Calculated properties

[SOGGA] hexagonal CeMn3B2 in P6/mmm (remark: another spin order may be lower): magnetic moment = 3.91 μB/formula unit